{"formula": "Ac5U2S12", "sg": "C2/m, No. 12", "xc": "r²SCAN+rVV10", "states at the Fermi level per eV per atom of its element (Ac 6d)": 0.003, "states at the Fermi level per eV per atom of its element (Ac 5f)": 0.002, "states at the Fermi level per eV per atom of its element (U 6d)": 0.076, "states at the Fermi level per eV per atom of its element (U 5f)": 0.55, "states at the Fermi level per eV per atom of its element (S 3p)": 0.009}
{"formula": "(010) MgCdZn3O5 surface", "sg": "P21/c, No. 14", "xc": "r²SCAN", "surface ionization energy [eV]": 5.84}